Crystal	Space group	Method	Elastic modulus c<sub>11</sub> [GPa]	Elastic modulus c<sub>12</sub> [GPa]	Elastic modulus c<sub>44</sub> [GPa]
TiRhIr<sub>6</sub>	Fm-3m, no. 225	DFT (r2SCAN)	547	230	260